Crystal	Symmetry	Case	Functional	Result
Sn2GePb5	Cmm2	-	r2SCAN meta-GGA	a 9.414 Å; unit-cell edge length b 9.505 Å; c-axis lattice parameter 6.735 Å; density 7.418 g/cm³; ⟨d_NN⟩ 2.818 Å; smallest first-neighbour distance of germanium 2.724 Å
erbium aluminum silicide Er2AlSi2	Immm	-	r2SCAN meta-GGA	stiffness matrix element C44 68.7 GPa; stiffness matrix element C55 91.7 GPa; stiffness matrix element C66 66.4 GPa
rubidium magnesium neptunium sulfide Rb3MgNp3S8	C2/m	-	r2SCAN+rVV10	μ_0M_s 0.27 T; spin polarization at the Fermi level 100 %
gold gallium selenide AuGaSe2	P42/m	-	DFT-LDA	m_e* 0.54 m_e
HfVF6	Fm-3m	Cl substituting for F, 4.17% Cl	DD-r2SCANH	computed largest energy gap near the Fermi level 6.344 eV; computed HOMO-LUMO gap 6.344 eV; total spin magnetic moment of the cell 12 μ_B; maximum atom-resolved spin moment 2.478 μ_B
PbSbF7	P-1	electron transport	HSE06+SOC	maximum S²σ/τ at 300 K 5.7 ×10¹⁰ W/(m K² s); maximum S²σ/τ at 600 K 15 ×10¹⁰ W/(m K² s); maximum S²σ/τ at 900 K 22 ×10¹⁰ W/(m K² s)
Hf2RuPt	Cmcm	-	r2SCAN meta-GGA	reflectance at 450 nm 47 %; reflectance at 550 nm 51 %; reflectance at 633 nm 55 %; reflectance at 650 nm 54 %
lithium tetrahydridoborate phase III	-	Zn substitutional on B, 1/8 substitution	DFT-LDA	total spin magnetic moment of the cell 1 μ_B; maximum atom-resolved spin moment 0.218 μ_B